Calculations on BaPtAu3 (space group P63/mmc) with r2SCAN yield an elastic constant (C11) of 125 GPa, an elastic constant (C12) of 107 GPa, an elastic constant (C13) of 63.1 GPa, an elastic constant (C33) of 129 GPa and an elastic constant (C44) of 29.4 GPa.
With r2SCAN, we obtain for CsPtAtO$_6$ (space group #149) a mean Bader basin volume (Cs) of 37.1 Å³, a mean Bader basin volume (Pt) of 12.2 Å³, a mean Bader basin volume (At) of 12.8 Å³ and a mean Bader basin volume (O) of 15.8 Å³.
With r2SCAN, we obtain for a (001)-oriented Ti$_3$ZnO surface (space group #63) (top layer Ti, then O) a work function of 3.57 eV.
With r²SCAN+rVV10, we obtain for LiSrGdTe$_3$ (space group #63) a volume of 30.9 Å³ per atom.